{"compound": "LaAu3In2", "space_group": "P63/mmc", "method": "a learned potential, harmonic, at constant volume, without any electrons' part, on a structure that the potential relaxed and DFT didn't", "constant-volume heat capacity C_V at 298 K (MLIP, harmonic approximation) [J/(mol K)]": 147.0}